DFT (r2SCAN) predicts that the sodium lanthanum cobalt phosphide NaLaCo4P4 (P4/mmm, no. 123) has an E above hull of 8 meV atom⁻¹, an atomisation energy per atom of 4.51 eV per atom, an electronic DOS g(E_F) of 0.52 per eV per atom, a band value of the electronic specific heat coefficient of 12.3 mJ/(mol K²) and a volumetric mass density of 5.91 g/cm³.

DFT (r2SCAN) predicts that Y2FePt9 (P4/mmm) has an E above hull of 17 meV atom⁻¹, an atomisation energy per atom of 6.12 eV per atom, an electronic DOS g(E_F) of 0.61 per eV per atom, a band value of the electronic specific heat coefficient of 17.4 mJ/(mol K²), a volumetric mass density of 16.81 g/cm³ and a spin-orbit-corrected formation energy per atom of -0.750 eV per atom.

PBEsol+DMFT predicts that the hafnium niobium oxide HfNbO4 (I-4m2, no. 119) has a Sommerfeld coefficient γ of 36.684 mJ/(mol K²).

PET-OMAD-S (machine-learned potential) gives α-Rh2As a frequency of the lowest Γ-point optical mode (negative values denote imaginary frequencies) of 211.4 cm-1, a directionally averaged linear coefficient of thermal expansion (CTE) at 300 K of 7.767 ppm/°C, a mode-averaged Grüneisen parameter at T = 300 K of 1.763, a C_p at 300 K of 70.62 J/(mol K) and a S at 298.15 K of 92.16 J/(mol K).

PBEsol+DMFT gives the Re-Ni-Sn compound ReNiSn (F-43m, no. 216) a Sommerfeld coefficient γ of 18.132 mJ/(mol K²).

r2SCAN+rVV10 gives the rubidium sodium phosphide Rb2NaP (P6_3/mmc, no. 194) a constant-volume heat capacity at 50 K of 50.0 J/(mol K), a constant-volume heat capacity at 100 K of 80.0 J/(mol K), a constant-volume heat capacity at 200 K of 94.0 J/(mol K), a constant-volume heat capacity at 298 K of 97.2 J/(mol K), a constant-volume heat capacity at 600 K of 99.2 J/(mol K) and a constant-volume heat capacity at 1000 K of 99.6 J/(mol K).

PET-OMAD-S (machine-learned potential) gives the Ru-Al compound RuAl (P4/mmm, no. 123) a directionally averaged linear coefficient of thermal expansion (CTE) at 300 K of 8.223 ppm/°C, a mode-averaged Grüneisen parameter at T = 300 K of 1.802, a C_p at 300 K of 44.98 J/(mol K) and a S at 298.15 K of 51.18 J/(mol K).

PBEsol+DMFT gives the calcium iron rhodium phosphide CaFeRhP2 (I-4m2, no. 119) a Sommerfeld coefficient γ of 10.555 mJ/(mol K²).

PBEsol+DMFT gives TaCo2Al (Fm-3m) (-2.25% uniaxial strain along [110], other dimensions held) a Sommerfeld coefficient γ of 19.056 mJ/(mol K²).

DFT (r2SCAN) predicts that the Ca-Pt-Cu compound Ca4PtCu3 (Pmm2, no. 25) has an E above hull of 23 meV atom⁻¹, an atomisation energy per atom of 3.57 eV per atom, an electronic DOS g(E_F) of 0.39 per eV per atom, a band value of the electronic specific heat coefficient of 7.28 mJ/(mol K²), a volumetric mass density of 4.84 g/cm³ and a spin-orbit-corrected formation energy per atom of -0.349 eV per atom.

r2SCAN+rVV10 gives amorphous SnO2–Ga2O3 (78.8 mol% SnO2, 21.2 mol% Ga2O3) (remark: a learned potential made the glass) a vibrational entropy at 300 K of 2.31 k_B per atom and a ZPVE of 69.9 meV atom⁻¹.

Measurements on Ag (Fm-3m) find a heat capacity of 25.2 J/(mol K) (293 K, purest). DFT (r2SCAN) gives Ag a constant-volume heat capacity at 50 K of 12.4 J/(mol K), a constant-volume heat capacity at 100 K of 20.4 J/(mol K), a constant-volume heat capacity at 200 K of 23.7 J/(mol K), a constant-volume heat capacity at 298 K of 24.4 J/(mol K), a constant-volume heat capacity at 600 K of 24.8 J/(mol K) and a constant-volume heat capacity at 1000 K of 24.9 J/(mol K).

DFT (r2SCAN) gives the Ca-Au-Ga compound Ca2Au3Ga6 (P-62m, no. 189) an E above hull of 9 meV atom⁻¹, an atomisation energy per atom of 3.40 eV per atom, an electronic DOS g(E_F) of 0.32 per eV per atom, a band value of the electronic specific heat coefficient of 8.4 mJ/(mol K²), a volumetric mass density of 8.17 g/cm³ and a spin-orbit-corrected formation energy per atom of -0.552 eV per atom.

DFT (r2SCAN) predicts that the tantalum rhodium germanide TaRhGe (Pnma, no. 62) has a vibrational contribution to the entropy at 50 K of 8.7 J/(mol K), a vibrational contribution to the entropy at 100 K of 31.5 J/(mol K), a vibrational contribution to the entropy at 200 K of 70.8 J/(mol K), a vibrational contribution to the entropy at 298 K of 97.8 J/(mol K), a vibrational contribution to the entropy at 600 K of 148.2 J/(mol K) and a vibrational contribution to the entropy at 1000 K of 186.0 J/(mol K).

r2SCAN+rVV10 gives the Y-Hf-Bi compound Y3HfBi5 (P6_3/mcm, no. 193) an E above hull of 59 meV atom⁻¹, an atomisation energy per atom of 4.38 eV per atom, an electronic DOS g(E_F) of 0.38 per eV per atom, a band value of the electronic specific heat coefficient of 8.01 mJ/(mol K²), a volumetric mass density of 9.95 g/cm³ and a spin-orbit-corrected formation energy per atom of -0.767 eV per atom.

PBEsol+DMFT predicts that orthorhombic MnAl6 (-0.75% uniaxial strain along [001]) has a Sommerfeld coefficient γ of 5.397 mJ/(mol K²).